Computed values

TiNbSe2 (space group P-3m1, no. 164)
functional: DFT (r2SCAN)
shear modulus of elasticity: 84 GPa
Young's modulus: 210 GPa